Compound & Symmetry & Functional & Result \\
\hline
YFeCuNi₃ & P6̄m2, hexagonal & MACE-MPA-0 (machine-learned potential) & unit-cell volume (6 atoms) 85.47 Å³; volume per atom 14.24 Å³ \\
SnGe₃ & P3m1, trigonal & r²SCAN & conventional cell volume (4 atoms) 103.2 Å³ \\